Computed values

With r²SCAN+rVV10 shifted to the HSE06 gap, we obtain for KAu3S2 [P-3m1] a refractive index n (λ → ∞) of 2.59, an ε_∞ of 6.73, a n at 589 nm of 2.92, a long-wavelength Δn of 0.278, a double refraction for 589 nm light of 0.493 and a threshold energy for direct absorption of 1 per micrometer of 2.60 eV.

Calculations on K₄CaF₆ [R-3c] with r²SCAN shifted to the HSE06 gap yield a refractive index n (λ → ∞) of 1.40, an ε_∞ of 1.96, a n at 589 nm of 1.41, a long-wavelength Δn of 0.006, a double refraction for 589 nm light of 0.006 and a V_d of 100.